Q: What does r²SCAN give for CuNi6Fe [P4/mmm]?
A: The elastic modulus c11 is 282 GPa, the elastic modulus c12 is 172 GPa, the elastic modulus c13 is 173 GPa, the elastic modulus c33 is 281 GPa, the elastic modulus c44 is 139 GPa and the elastic modulus c66 is 140 GPa.

Task: estimate the r²SCAN result for Fe6ZrGe6 [P6/mmm].
Answer: average phonon frequency 192 cm⁻¹, Debye temperature from the mean phonon frequency 369 K, max. phononic bandgap width 0 cm⁻¹, energy of zero-point lattice vibrations 35.7 meV per atom and c_v at 298 K 0.348 J/g·K

Q: What does r²SCAN give for Ir3Rh3Ti2 [Pmmm]?
A: The elastic modulus c11 is 435 GPa, the elastic modulus c12 is 220 GPa, the elastic modulus c13 is 202 GPa, the elastic modulus c22 is 421 GPa, the elastic modulus c23 is 214 GPa and the elastic modulus c33 is 440 GPa.

Task: estimate the r2SCAN with HSE06 band edges result for an Al atom occupying a Ge lattice site in pseudowollastonite-type barium metagermanate (Wyck. 4e, frac. coords [0, 0.83, 0.25]).
Answer: ZPL of the conduction-band-to-defect transition (initial charge state 0) 3.87 eV, d_FC (electron capture, initial charge state 0) 0.94 eV, mean phonon energy ħω for electron capture at q = 0 48 meV, Huang–Rhys factor (lower bound) for electron capture in the 0 charge state 19.5, classical CC-diagram barrier to nonradiative electron trapping by a defect of charge 0 2.29 eV and peak emission energy E_em for electron capture at charge 0 (if radiative) 2.93 eV

Q: What does r²SCAN give for Ag3Pd2Sc3 [P-62m]?
A: The G is 35.2 GPa, the Young's modulus (Y) is 94.2 GPa, the lateral contraction ratio ν is 0.34, the crystal density is 7.43 g/cm3, the incompressibility K is 95.0 GPa and the universal anisotropy index A^U is 0.16.

Q: What does HSE give for MnSr2Sb2 [Pnma]?
A: The theoretical direct gap E_g^dir is 1.45 eV and the theoretical E_g (with SOC) is 1.31 eV.

Task: estimate the r²SCAN result for ZnAlON [Pmc21].
Answer: G 79.4 GPa, Young's modulus (Y) 206 GPa, lateral contraction ratio ν 0.30, crystal density 4.61 g/cm3, incompressibility K 172 GPa and universal anisotropy index A^U 0.13

Task: estimate the r²SCAN result for Ba5O13P3 [P63/m].
Answer: E_form -3.0 eV per atom

Q: What does r²SCAN give for PdNi4La2P3 [P-4m2]?
A: The La 5d partial density of states at the Fermi level per eV per La atom is 0.48, the La 4f partial density of states at the Fermi level per eV per La atom is 0.096, the Ni 3d partial density of states at the Fermi level per eV per Ni atom is 0.79, the Pd 4d partial density of states at the Fermi level per eV per Pd atom is 0.37 and the P 3p partial density of states at the Fermi level per eV per P atom is 0.41.

Task: estimate the r2SCAN+rVV10 result for disilver carbonate (Ag2CO3) [C2/c].
Answer: average volume of silver atoms by Bader partitioning 17.4 Å3, average volume of carbon atoms by Bader partitioning 3.0 Å3 and average volume of oxygen atoms by Bader partitioning 12.0 Å3

Q: What does r2SCAN+D4 give for AgCu9 [C2/m] (remark: doubtful: it includes the strain energy of another functional's geometry)?
A: The E_form is 0.0 eV per atom.

Q: What does HSE give for Y4C2SeS [R3m] (2:2 superlattice)?
A: The E_form is -1.4 eV per atom.